Calculated properties

Sr2MgCd2 (No. 71)
functional: GGA-PBEsol
unit-cell volume (10 atoms): 311.0 Å³
volume per atom: 31.10 Å³

TaFeAs (No. 62)
functional: r2SCAN meta-GGA
unit-cell volume: 165.8 Å³
number of formula units Z: 4

NaBiSSe (No. 160)
functional: GGA-PBEsol
unit-cell volume (hexagonal axes, Z = 3): 298.3 Å³

Ni3O2 (No. 166)
functional: GGA-PBE
unit-cell volume (hexagonal axes, Z = 3): 171.9 Å³
volume per atom: 11.46 Å³

Sc3CF3 (No. 148)
functional: r2SCAN+D3(BJ)
unit-cell volume (hexagonal axes): 549.8 Å³
number of formula units Z: 6

AgZnAlS3 (Cm)
functional: r2SCAN meta-GGA
unit-cell volume (Z = 2): 248.2 Å³
volume per atom: 20.69 Å³

Co2Al3Sn (Fd-3m)
functional: GGA-PBE
unit-cell volume: 1439 Å³
number of atoms in the cell: 96

CaMgAu2Si (No. 119)
functional: GGA-PBEsol
unit-cell volume: 201.7 Å³
number of formula units Z: 2

BaAgVTe3 (No. 11)
functional: r2SCAN+rVV10
unit-cell volume: 347.4 Å³
number of formula units Z: 2
volume per atom: 28.95 Å³

Mo2Se3Te (No. 156)
functional: PBE+D3(BJ)
unit-cell volume: 124.6 Å³
number of formula units Z: 1

Cd2LuPt (No. 63)
functional: r2SCAN meta-GGA
unit-cell volume: 338.2 Å³
number of formula units Z: 4
volume per atom: 21.14 Å³

Zn3Ga3Al2 (No. 2)
functional: r2SCAN meta-GGA
unit-cell volume (Z = 1): 129.9 Å³

Fe3CoPt4Ni4 (Pmm2)
functional: EAM (force field)
unit-cell volume: 144.3 Å³
number of atoms in the cell: 12

ordered CdSe0.6Te0.4 (No. 71)
functional: PET-OMat-S (machine-learned potential)
unit-cell volume (20 atoms): 516.1 Å³

SnMoSe4 (No. 109)
functional: GGA-PBEsol
unit-cell volume: 595.7 Å³
number of atoms in the cell: 24

W2TeMoO12 (No. 47)
functional: SevenNet-0 (machine-learned potential)
unit-cell volume: 227.8 Å³
number of atoms in the cell: 16

PbSn(PO4)2 (No. 14)
functional: r2SCAN meta-GGA
unit-cell volume (48 atoms): 636.5 Å³
volume per atom: 13.26 Å³

BaAlSi (No. 187)
functional: GGA-PBEsol
unit-cell volume (3 atoms): 80.72 Å³

LaHoPdSe3 (No. 11)
functional: r2SCAN meta-GGA
unit-cell volume: 290.5 Å³
number of formula units Z: 2

CdGePSb (No. 160)
functional: GGA-PBEsol
unit-cell volume (hexagonal axes): 321.8 Å³
number of atoms in the cell: 12

trigonal GeSb2Te4
functional: rev-vdW-DF2
unit-cell volume (hexagonal axes): 629.8 Å³
number of formula units Z: 3

Ta2WCo9 (R-3m)
functional: MACE-MPA-0 (machine-learned potential)
unit-cell volume (hexagonal axes, Z = 3): 432.1 Å³

Mg16Zn7BeSe16S8 (No. 6)
functional: r2SCANh
unit-cell volume (Z = 1): 1128 Å³

LaTaO4 (No. 36)
functional: GGA-PBE
unit-cell volume (Z = 4): 337.1 Å³
volume per atom: 14.04 Å³

AsNO (Cc)
functional: r2SCAN meta-GGA
unit-cell volume: 179.6 Å³
number of formula units Z: 4

delafossite CuInO2
functional: r2SCAN+D4+SOC
unit-cell volume (hexagonal axes): 162.6 Å³
number of atoms in the cell: 12

tetragonal BaO2 (No. 139)
functional: r2SCAN meta-GGA
unit-cell volume (6 atoms): 99.52 Å³
volume per atom: 16.59 Å³

V3Cr (No. 123)
functional: HSE06 hybrid DFT
unit-cell volume: 50.08 Å³
number of formula units Z: 1
volume per atom: 12.52 Å³

Yb3AgO6 (P-1)
functional: r2SCAN meta-GGA
unit-cell volume (Z = 1): 129.0 Å³

Mg2HfV (No. 83)
functional: r2SCAN meta-GGA
unit-cell volume (20 atoms): 402.0 Å³

Cr6Se2S7 (Cc)
functional: r2SCAN+rVV10
unit-cell volume: 1055 Å³
number of formula units Z: 4

ReSTe (No. 216)
functional: TM
unit-cell volume: 1009 Å³
number of formula units Z: 16